First-principles data

Formula & Symmetry & Method & Net moment per formula unit [μB] \\
\hline
Li4Fe2OF8 & Cc & r2SCAN & 0.00 \\
LiLaO(OH)2 & P2_1, no. 4 & HSE06 & 0.00 \\
FeNi2 & I41/amd & r2SCAN & 4.45 \\
NaAlTe2 & C2, no. 5 & r2SCAN & 0.00 \\